crystal; space group; method; result
Cu2GeTe2Se; Cmc2_1; r2SCAN+rVV10; atomic volume 24.6 A^3/atom
Ag2Sn3Se4; C2/m; r2SCAN+rVV10; "shear modulus μ 20.5 GPa; modulus of elasticity 52.9 GPa; negative ratio of transverse to axial strain 0.29; ρ 6.64 g/cc; modulus of hydrostatic compression 40.3 GPa; universal elastic anisotropy index 2.3"
α-lithium amidoborane (LiBNH5); -; r2SCAN+rVV10; "energy above the convex hull 35 meV/atom; cohesive energy 3.50 eV/atom; ρ 1.05 g/cc"
Mg(VO)2(PO4)2·4H2O; I4/m; r2SCAN+U; CBM effective mass 7.80 m0
Fe2WAl; P4/mmm; r2SCAN meta-GGA; density of states at the Fermi level 0.45 per eV per atom
Pd4Pt; I4/m; r2SCAN + SOC; "magneto-crystalline anisotropy energy density K_MCA -6.16 MJ/m³; magnetic anisotropy ΔE -0.58 meV per magnetic atom; spin contribution to the magnetization 0.34 T"
InAl5As4P2; P3m1; r2SCAN meta-GGA; elastic-constant Debye temperature TD 397.0 K
Au2SeBr3; P-1; r2SCAN+rVV10; "energy above the convex hull 30 meV/atom; cohesive energy 2.60 eV/atom; ρ 6.98 g/cc; SOC-corrected formation energy -0.132 eV/atom"